{"compound": "La3Pd13B2", "space_group": "P6/mmm", "method": "DFT-r2SCAN", "E_hull [meV/atom]": 0.0, "atomization energy per atom [eV/atom]": 4.96, "density of states at the Fermi level [per eV per atom]": 0.31, "bare Sommerfeld coefficient [mJ/(mol K²)]": 13.0, "volumetric mass density [g/cm³]": 9.75}
{"compound": "Ti3N4 (titanium nitride)", "space_group": "C2/m", "method": "PET-OMAD-S (machine-learned potential)", "minimum optical phonon frequency ω_min at the Γ point (imaginary modes negative) [1/cm]": 163.9, "average linear thermal expansion coefficient at 300 K [ppm/K]": 8.836, "heat-capacity-weighted average of the mode Grüneisen parameters at 300 K": 1.966, "isobaric heat capacity Cp at T = 300 K [J/(mol K)]": 126.42, "S at 298.15 K [J/(mol K)]": 102.90}
{"compound": "La3Ge4Si2", "space_group": "C2/m", "method": "DFT-r2SCAN", "E_hull [meV/atom]": 69, "atomization energy per atom [eV/atom]": 4.75, "density of states at the Fermi level [per eV per atom]": 0.61, "bare Sommerfeld coefficient [mJ/(mol K²)]": 12.87, "volumetric mass density [g/cm³]": 6.04}
{"compound": "Hf4GaC2Bi", "space_group": "P-6m2", "method": "DFT-r2SCAN", "E_hull [meV/atom]": 55, "atomization energy per atom [eV/atom]": 6.46, "density of states at the Fermi level [per eV per atom]": 0.26, "bare Sommerfeld coefficient [mJ/(mol K²)]": 4.88, "volumetric mass density [g/cm³]": 12.31, "formation enthalpy with spin-orbit coupling [eV/atom]": -0.730}
{"compound": "TaNbN2 (tantalum niobium nitride)", "space_group": "P-62m", "method": "PBEsol+DMFT", "Sommerfeld coefficient γ [mJ/(mol K²)]": 0.312}
{"compound": "TiAl3N4", "space_group": "Pm-3m", "method": "DFT-PBEsol", "average linear thermal expansion coefficient at 300 K [ppm/K]": 7.312, "heat-capacity-weighted average of the mode Grüneisen parameters at 300 K": 1.773, "isobaric heat capacity Cp at T = 300 K [J/(mol K)]": 138.96, "S at 298.15 K [J/(mol K)]": 96.00}
{"compound": "Y2Au4ZnIn intermetallic", "space_group": "P4/mmm", "method": "DFT-r2SCAN", "E_hull [meV/atom]": 41, "atomization energy per atom [eV/atom]": 3.94, "density of states at the Fermi level [per eV per atom]": 0.45, "bare Sommerfeld coefficient [mJ/(mol K²)]": 8.48, "volumetric mass density [g/cm³]": 11.74, "formation enthalpy with spin-orbit coupling [eV/atom]": -0.718}
{"compound": "rock-salt ScP", "space_group": "Fm-3m", "method": "DFT-PBEsol", "average linear thermal expansion coefficient at 300 K [ppm/K]": 9.533, "heat-capacity-weighted average of the mode Grüneisen parameters at 300 K": 1.474, "isobaric heat capacity Cp at T = 300 K [J/(mol K)]": 44.70, "S at 298.15 K [J/(mol K)]": 45.64}
{"compound": "Pd3AuTe8", "space_group": "C2/m", "method": "r²SCAN+rVV10", "E_hull [meV/atom]": 7, "atomization energy per atom [eV/atom]": 3.37, "density of states at the Fermi level [per eV per atom]": 0.56, "bare Sommerfeld coefficient [mJ/(mol K²)]": 15.7, "volumetric mass density [g/cm³]": 8.58, "formation enthalpy with spin-orbit coupling [eV/atom]": -0.269}
{"compound": "MgSnBi2", "space_group": "I-42d", "method": "r²SCAN+rVV10", "S_vib at 50 K [J/(mol K)]": 46.0, "S_vib at 100 K [J/(mol K)]": 88.8, "S_vib at 200 K [J/(mol K)]": 147.6, "S_vib at 298 K [J/(mol K)]": 185.2, "S_vib at 600 K [J/(mol K)]": 253.6, "S_vib at 1000 K [J/(mol K)]": 304.0}
{"compound": "Ta3Pt2N (tantalum platinum nitride)", "space_group": "P4132", "method": "DFT-r2SCAN", "E_hull [meV/atom]": 37, "atomization energy per atom [eV/atom]": 7.56, "density of states at the Fermi level [per eV per atom]": 0.55, "bare Sommerfeld coefficient [mJ/(mol K²)]": 7.68, "volumetric mass density [g/cm³]": 18.26, "formation enthalpy with spin-orbit coupling [eV/atom]": -0.891}
{"compound": "Cs4PbCl6 (cesium lead chloride)", "space_group": "R-3c", "method": "r²SCAN+rVV10, quasi-harmonic to first order, at constant pressure, with the electrons' part, if any", "r2SCAN-calculated heat capacity Cp at 300 K [J/(mol K)]": 282}